rock-salt ThC | PBEsol | magnetic moment 0.0 Bohr magnetons per atom
La2OsPtP2O2 [P-4m2] | HSE06 | calculated electronic band gap 0.0 eV
Sc2AlN3 [P2_1/m] | PBEsol | B_0 222 GPa
C8H4K2O4 [P2_1/c] | r2SCAN+rVV10 | E_hull 122 meV/atom | cohesive energy (E_coh) 5.43 eV atom⁻¹ | density ρ 1.91 g/cm3
Sr2Cu3Ge [R-3m] | r2SCAN | atomic volume 20 Å^3/atom
NbGa3 (101) (I4/mmm)/LaSn3 (100) (Pm-3m) stack | r2SCAN+rVV10 | work of separation (WoS) 2.24 J/m² | shortest nearest-neighbor distance across the interface 2.65 Å | work function difference (NbGa3 minus LaSn3) 0.02 eV
β-Ba2TiO4, Ba_i defect | HSE06 (remark: further charges may be stable) | no-phonon line energy for hole trapping by the defect in charge state +1 4.69 eV | reorganisation energy λ for hole capture by a centre of charge +1 1.10 eV | average phonon energy for hole capture in charge state +1 65 meV | lower-bound Huang-Rhys factor for capture of a hole by the defect with charge +1 16.8 | classical barrier for nonradiative hole capture in charge state +1 2.92 eV | vertical emission energy for radiative hole capture by the +1 state 3.59 eV
TiSi3O8 [C2/m] | PBEsol | lowest ω_opt(Γ) (< 0 if imaginary) 123.8 1/cm | lattice thermal conductivity (κ_xx + κ_yy + κ_zz)/3 at 300 K 20.02 W/(m K) | average κ_L at 300 K (isotopically pure) 20.19 W/(m K)